crystal  space group  functional  remark  result
KZnP  P6₃/mmc  LAK  -  total spin moment per formula unit 0.00 μB
EuIn31As31S  R3m  r2SCAN+rVV10  the magnetic order is undecided  net moment 6.89 μB/formula unit